First-principles data

We ran r2SCAN+rVV10 on HfZr3BN3 (Pm-3m) and found that its conventional cell volume is 99.36 Å³ and its number of atoms in the cell is 8.
We ran PBEsol on Rb2VBr5 (I4mm) and found that its conventional cell volume (Z = 2) is 558.9 Å³ and its volume per atom is 34.93 Å³.
We ran r2SCAN on monoclinic MgZn5Ti12O30 (magnesium zinc titanium oxide) (Pm, no. 6) and found that its conventional cell volume is 548.6 Å³ and its number of formula units Z is 1.
When RhAl7 (P4/mmm) is calculated with PBEsol, the conventional cell volume (Z = 1) is 121.9 Å³.